DFT results

compound, space group, case, method, remark, result
CsTlPdSe2, Imm2, -, DFT (PBEsol), -, conduction-band effective mass 0.55 mₑ
ZnPtY(001) surface, Pnma, "top layer Zn, then Pt", DFT (r2SCAN), -, work function 4.1 eV
K3AgAl4O8, P21/c, (10-2) surface, r²SCAN+rVV10, -, surface formation energy 1.3 J/m²
GaIr₄Mn₃, Pmmm, -, DFT (PBEsol), doubtful, enthalpy of formation -0.3 eV atom⁻¹
gallium nitride (0001̄)–CaGe interface, -, -, r²SCAN with HSE06 band edges, this method failed its lab check, φBn 1.27 eV; φBp 1.88 eV
Tl₇SbH₁₂, Pm, -, DFT (r2SCAN), -, Tl 6s partial density of states at the Fermi level per eV per Tl atom 0.055; Tl 6p partial density of states at the Fermi level per eV per Tl atom 0.40; Sb 5s partial density of states at the Fermi level per eV per Sb atom 0.043; Sb 5p partial density of states at the Fermi level per eV per Sb atom 0.22; H 1s partial density of states at the Fermi level per eV per H atom 0.002
GePo₇O₁₆, C2/c, -, DFT (r2SCAN), -, magnetic moment per atom 0.0 μ_B/atom
post-perovskite RuCaO₃, -, at a temperature of 300 K, DFT (r2SCAN), -, median velocity of phonons carrying heat along the worst-conducting direction 2.7 km/s; median lifetime of the phonons responsible for heat conduction along the hardest heat-flow direction 14 ps
NiNaK₂F₆(101) surface, I4/mmm, "top layer half a layer of Na, then K, from the bulk band edges", r²SCAN+U, -, VBM depth below vacuum 5.4 eV
Ba₄As₃, I4̄3d, -, r²SCAN+rVV10, -, elastic tensor component C11 65.2 GPa; elastic tensor component C12 19.9 GPa; elastic tensor component C44 11.4 GPa
Pt₉Fe₇, I4/mmm, -, hybrid DFT (HSE06), not the ground state, magnetic moment per atom 0.3 μ_B/atom
Pt₄K₂SeS₅, Cm, -, DFT (r2SCAN), -, computed energy band gap 1.3 eV